Calculations on C15H10N4O2 (P-1) with HSE06 hybrid DFT yield a theoretical Eg (direct) of 3.77 eV and a theoretical band-gap energy (incl. SOC) of 3.76 eV.
Calculations on Ag(O2)F (Cmcm) with HSE06 hybrid DFT yield a theoretical Eg (direct) of 2.37 eV.
With HSE06 hybrid DFT, we obtain for Ge5TeSe4 (C2/m) a theoretical Eg (direct) of 0.29 eV and a theoretical band-gap energy (incl. SOC) of 0.24 eV.
Calculations on C9H10EuN3O9 (P-1) with r2SCAN+rVV10 yield a theoretical Eg (direct) of 0.34 eV.
In experiments on Ag5SbS4 (stephanite, Cmc21), the band gap is 1.6 eV and the density is 6.2 g/cm³ (specific gravity of mineral). Calculations on Ag5SbS4 (Cc) with HSEsol yield a theoretical Eg (direct) of 1.54 eV, a density of 6.40 g/cm^3 and an E_hull (compound itself excluded from the hull) of 3 meV/atom.
Calculations on KNBr (C2/m) with HSE06 hybrid DFT yield a theoretical Eg (direct) of 5.46 eV, a theoretical band-gap energy (incl. SOC) of 5.25 eV and a theoretical direct band gap with SOC of 5.37 eV.
Calculations on Fr2NaAlH6 (Fm-3m) with HSE06 hybrid DFT yield a theoretical Eg (direct) of 3.23 eV, a theoretical band-gap energy (incl. SOC) of 2.87 eV and a theoretical direct band gap with SOC of 3.23 eV.
Calculations on PbRu2O6 (P-31m) with HSE06 hybrid DFT yield a theoretical Eg (direct) of 1.61 eV.